Calculated properties

We ran r²SCAN on NaBiS2 in I41/amd and found that its unit-cell volume (Z = 4) is 372.5 Å³.
We ran r²SCAN on diamond (C) and found that its unit cell volume (8 atoms) is 45.19 Å³.
When Li2AgSb in F-43m is calculated with r²SCAN, the cell volume V (Z = 4) is 289.8 Å³ and the volume per atom is 18.11 Å³.
We ran PET-MAD-S 1.6 (machine-learned potential) on HfZr2TiN4 in Cmme and found that its unit cell volume is 365.8 Å³, its number of formula units Z is 4 and its volume per atom is 11.43 Å³.
When Ga5CoHf in P4/mmm is calculated with r²SCAN, the unit-cell volume (Z = 1) is 109.6 Å³.
When AsFBr2 in Cm is calculated with rev-vdW-DF2, the conventional cell volume is 219.5 Å³ and the number of formula units Z is 2.
When Pb2SSe in P4/mmm is calculated with PET-OMat-S (machine-learned potential), the conventional cell volume (4 atoms) is 114.4 Å³ and the volume per atom is 28.61 Å³.
When CrB-type YGe is calculated with r2SCAN+SOC, the unit cell volume is 181.8 Å³ and the number of formula units Z is 4.
We ran r²SCAN on AlGaCu2Sr in P4/nmm and found that its unit cell volume (10 atoms) is 190.6 Å³ and its volume per atom is 19.06 Å³.
We ran GGA-PBEsol on WSe3 in P4/nmm (remark: doubtful: it relaxed to a cell whose proportions differ from the given one's by over 8%) and found that its unit cell volume (Z = 2) is 263.2 Å³.
When SnPdSc in P63mc is calculated with GGA-PBEsol, the unit cell volume (Z = 2) is 115.0 Å³ and the volume per atom is 19.16 Å³.
When InCu4Au in F-43m is calculated with LDA, the unit cell volume is 318.4 Å³ and the number of formula units Z is 4.
When ScHO2 in P63/mmc is calculated with rev-vdW-DF2, the cell volume is 80.77 Å³ and the number of formula units Z is 2.
We ran PET-OMat-S (machine-learned potential) on Al8Ni2Rh4IrAg in Imm2 and found that its unit-cell volume (32 atoms) is 434.9 Å³.
We ran PET-MAD-S 1.6 (machine-learned potential) on CuMgRbTe2 in I-4m2 and found that its unit cell volume is 298.4 Å³ and its number of atoms in the cell is 10.
When Si3GeC4 in P-43m is calculated with GFN1-xTB (tight binding), the volume of the unit cell is 92.03 Å³, the number of formula units Z is 1 and the volume per atom is 11.50 Å³.